When Ga3AlPAs3 (Amm2) is calculated with PET-MAD-S 1.6 (machine-learned potential), the E_form is -0.50 eV/atom.
When Sr2MgGa3Ge4 (P-4m2) is calculated with DFT-r2SCAN, the R(450 nm) is 57 %, the R(550 nm) is 52 %, the R(633 nm) is 48 % and the R(650 nm) is 48 %.
When Rb2CdThS4 (P2/m, No. 10) is calculated with r²SCAN+rVV10, the hole effective mass along [010] is 0.48 m_e, the hole effective mass at 7° from the a* axis is 2.0 m_e and the hole eff. mass (7° from c) is 5.7 m_e.
We ran r²SCAN shifted to the HSE06 gap on KSc(SeO4)2 (C2/m) and found that its direct absorption onset at α = 1 μm⁻¹ is 6.37 eV, its computed blueshift of the absorption onset from the bandgap is 0.57 eV, its direct absorption onset at α = 10 μm⁻¹ is 6.94 eV, its direct absorption coefficient at 589 nm is 0.00 per μm and its photovoltaic efficiency limit of a 0.5 μm film from direct optical transitions is 0.0 %.
When Ba3As2S8 (P-3m1) (+0.75% biaxial strain in the (0001) plane) is calculated with PET-MAD-S 1.6+D3(BJ) (machine-learned potential), the energy difference ΔE with respect to the unstrained lattice is 0.744 meV atom⁻¹ and the mean in-plane stress (negative in compression) is 0.574 GPa.
When non-crystalline Si9N (2.432 g/cm3) is calculated with r²SCAN+rVV10 (remark: a learned potential made the glass; this method failed its lab check; its conductivities tend to be low), the k_AF (T = 100 K) is 0.444 W m-1 K-1, the k_AF (T = 150 K) is 0.591 W m-1 K-1, the k_AF (T = 200 K) is 0.675 W m-1 K-1, the k_AF (T = 250 K) is 0.725 W m-1 K-1, the k_AF (T = 400 K) is 0.792 W m-1 K-1 and the k_AF (T = 500 K) is 0.809 W m-1 K-1.
We ran DFT-r2SCAN on InGa3SbAs3 (Amm2, No. 38) (external pressure of 2 GPa) and found that its unit cell dimension a is 4.121 Å, its b-axis length is 8.260 Å, its c-axis lattice parameter is 11.69 Å, its mass density is 5.596 g/cc, its average distance from each atom to its closest neighbor is 2.472 Å and its shortest bond length from Ga to its first coordination sphere is 2.427 Å.
When Pd3CuAl2 (P4/mmm) is calculated with DFT-r2SCAN, the mean atomic volume is 13.8 Å³ per atom.
When PbZnNiO4 (Imma, No. 74) is calculated with r²SCAN+U, the average partial charge on lead by Bader partitioning is 2.09 e, the average partial charge on zinc by Bader partitioning is 1.33 e, the average partial charge on nickel by Bader partitioning is 1.32 e and the average partial charge on oxygen by Bader partitioning is -1.18 e.
We ran r²SCAN+rVV10 on Cs3SbS4·H2O (P21/c, No. 14) and found that its hull distance is 0.0 meV atom⁻¹, its cohesive energy of the solid is 3.39 eV/atom, its mass density is 3.60 g/cc and its formation energy per atom including spin-orbit coupling is -1.119 eV/atom.
When the ScGa2Al (1 1 1) surface (P4/mmm, No. 123) is calculated with DFT-r2SCAN, the surface energy per unit area is 1.00 J m⁻².
We ran r²SCAN+rVV10 on K3PuCl6 (R-3, No. 148) and found that its Pu spin moment magnitude (with SOC) is 4.55 Bohr magnetons and its net spin moment with SOC is 4.86 μB per formula unit.
We ran DFT-r2SCAN on substitutional Ge on the Al site adjacent to substitutional Sc on the Al site in w-aluminum nitride (remark: some electrons of Ge_Al–Sc_Al(-2) may be the host's own) and found that its (-/2-) thermodynamic transition level above the valence band edge is 4.96 eV.
We ran DFT-r2SCAN on Mg4Hf2TaV2N9 (C2/m, No. 12) and found that its total magnetic moment per atom is 0.00 μB per atom.
We ran r²SCAN+U on AgCu3O4 (P42/m, No. 84) and found that its average atomic basin volume of silver from Bader analysis is 14.6 Å^3, its average atomic basin volume of copper from Bader analysis is 9.9 Å^3 and its average atomic basin volume of oxygen from Bader analysis is 10.7 Å^3.
We ran r²SCAN+rVV10 on C20H22N8Pd (P-1, No. 2) and found that its shortest C–H distance is 1.08 Å, its shortest C–N distance is 1.34 Å, its d_NN(N–N) is 1.34 Å and its shortest Pd–N distance is 2.00 Å.
We ran DFT (LDA) on sodium tin bromide (Cmc21, No. 36) (under biaxial strain of +0.5% in the (010) plane) and found that its computed VBM–CBM gap is 2.13 eV.
We ran DFT-HSE06 on Sr2OsBiO6 (R-3, No. 148) and found that its total magnetic moment per atom is 0.30 μB per atom.
We ran DFT-r2SCAN on Ba2Pd4Ge3As (P-4m2) and found that its compression modulus is 79 GPa.
We ran SOGGA on K2Li4Ac2BiSb3 (Cm, No. 8) and found that its mean atomic volume is 29.4 Å³ per atom.
We ran DFT-r2SCAN on Fe2Al9 (P21/c, No. 14) and found that its highest phonon frequency ω_max is 451 cm^-1, its average phonon frequency ⟨ω⟩ is 247 cm^-1, its Debye temp. (from avg. phonon frequency) is 474 K, its width of the largest phonon bandgap is 23 cm^-1, its ZPE is 46.0 meV atom⁻¹ and its gravimetric heat capacity at constant volume (298 K) is 0.680 J g⁻¹ K⁻¹.
We ran DFT-r2SCAN on CrMnAs2 (P-3m1) and found that its interband ε_2 at 3 eV is 11 and its interband ε_2 at 5 eV is 8.5.
Measurements on BiCu3S3 (P212121) find a band gap of 1.2 eV (indirect, approximate, optical absorption). When BiCu3S3 (P212121, No. 19) is calculated with r²SCAN with spin–orbit coupling, the E_g (r2SCAN+SOC) is 0.61 eV.
When A-site-ordered perovskite YCu3Fe4O12 is calculated with r²SCAN+U, the EFG V_zz (Y) is 0.00 ×10²¹ V/m², the EFG V_zz (Cu) is -13.7 ×10²¹ V/m², the EFG asymmetry parameter η at the Cu site is 0.26, the magnitude of the Cu quadrupole coupling constant is 72.7 MHz, the highest NQR transition frequency for Cu is 36.8 MHz and the EFG V_zz (Fe) is -0.87 ×10²¹ V/m².